Calculated properties

Calculations on intermetallic Ca$_3$Zn$_6$Sn$_5$ (#59) with DFT (r2SCAN) yield a unit cell volume of 630.6 Å³ and a number of formula units Z of 2.